Calculated properties

Crystal, Symmetry, Theory, Result
monoclinic CaLa₂IrO₆, "P2₁/c, monoclinic", DFT (r2SCAN), volume of the unit cell (Z = 2) 274.8 Å³
trigonal Zr₁₂Au₄C₉Bi₆, "P3̄1m, trigonal", DFT (r2SCAN), cell volume 575.4 Å³; number of formula units Z 1
La3P2Te, Immm, DFT (r2SCAN), unit cell volume 359.0 Å³; number of atoms in the cell 12; volume per atom 29.92 Å³
SnSiGe2, R3m, DFT (PBE), cell volume (hexagonal axes) 626.9 Å³; number of atoms in the cell 24; volume per atom 26.12 Å³